Computed values

[hybrid DFT (HSE06)] rhombohedral Ir3YSi7 (space group R-3c, rhombohedral): theoretical smallest direct band-gap energy E_g,dir = 0.98 eV, theoretical E_gap with SO coupling = 0.19 eV, theoretical direct gap E_g,dir with spin-orbit coupling included = 0.94 eV
[r2SCAN+U] rhombohedral MgFeTiP3O12 (space group R3c, rhombohedral): magnetic moment per atom = 0.00 μ_B/atom
[DFT (r2SCAN)] Y2NiIr4P3 (space group P-4m2): maximum ρλ over the transport axes = 121 ×10⁻¹⁶ Ω m²
[DFT (r2SCAN)] orthorhombic Ga3MnV12 (space group Pmmm, orthorhombic): N_3d(E_F) of V in states/(eV·V atom) = 1.01, N_3d(E_F) of Mn in states/(eV·Mn atom) = 0.36, N_4s(E_F) of Ga in states/(eV·Ga atom) = 0.016, N_4p(E_F) of Ga in states/(eV·Ga atom) = 0.17